Simulation summary

Cl$_6$Cs$_2$RbZr (No. 166); r2SCAN+rVV10; magnetic polarization J: 0.034 T
Nb$_4$O$_{15}$Sr$_5$ (No. 164), conduction-band electrons; HSE06 + spin-orbit coupling; thermopower S with 1e+18 carriers/cm³ at 900 K: -779 μV K⁻¹; thermopower S with 1e+19 carriers/cm³ at 900 K: -580 μV K⁻¹; thermopower S with 1e+20 carriers/cm³ at 900 K: -384 μV K⁻¹; thermopower S with 1e+21 carriers/cm³ at 900 K: -197 μV K⁻¹
BiCa$_2$F (No. 14), Ca vacancy, atomic position 4e: 0.04, 0.24, 0.38; r2SCAN+rVV10 with HSE06 band edges (remark: further charges may be stable); (2-/-) level relative to the valence band maximum: 0.33 eV; (2-/-) level's depth below the conduction band minimum: 1.23 eV
F$_5$Pt (No. 15); r2SCAN+rVV10; modulus of rigidity (G): 17.4 GPa; Young's modulus of elasticity: 43.4 GPa; Poisson coefficient: 0.25; calculated density: 6.44 g cm⁻³; bulk modulus B: 24.0 GPa; universal anisotropy factor A$_U$: 2.1
AgIn$_2$KO$_4$ (No. 164); r²SCAN; cell volume per atom: 14.6 Å³ per atom
ordered Sn$_{0.25}$Ge$_{0.5}$Si$_{0.25}$ (No. 122); r²SCAN; B$_0$: 68 GPa
Sc4Rh2Au (R-3m); r²SCAN; enthalpy of formation: -0.82 eV atom⁻¹
CaRh$_4$Sb$_2$ (No. 136); r²SCAN; ρ × λ (worst axis): 30.4 ×10⁻¹⁶ Ω m²
Br$_6$Cs$_2$Po (No. 225), holes in the valence band; HSE06 + spin-orbit coupling; thermopower S with 1e+18 carriers/cm³ at 300 K: 706 μV K⁻¹; thermopower S with 1e+19 carriers/cm³ at 300 K: 507 μV K⁻¹; thermopower S with 1e+20 carriers/cm³ at 300 K: 308 μV K⁻¹; thermopower S with 1e+21 carriers/cm³ at 300 K: 104 μV K⁻¹
AsPTe$_3$ (No. 12); rVV10; enthalpy of formation: 0.10 eV atom⁻¹
AgMn$_2$Se$_6$Tl$_3$ (No. 12); r²SCAN; mean Bader charge on thallium atoms: 0.54 e; mean Bader charge on silver atoms: 0.43 e; mean Bader charge on manganese atoms: 1.18 e; mean Bader charge on selenium atoms: -0.73 e
C$_{21}$H$_{15}$NO$_8$ (No. 1); r2SCAN+rVV10; energy above the hull (EAH): 198 meV per atom; E$_{coh}$ per atom: 5.36 eV atom⁻¹; calculated density: 1.60 g cm⁻³